formula & method & remark & film material's bulk static relative permittivity normal to the interface & bulk electronic dielectric constant of the film material normal to the interface \\
\hline
Fm-3m ZrO2(111) on monolayer MoS2 & r²SCAN+rVV10 & this method missed its lab check & 37.8 & 5.33 \\
I-42m Zr3GeO8(001) on Pnma NiSi(001) & r²SCAN+rVV10 & this method missed its lab check & 15.7 & 4.56 \\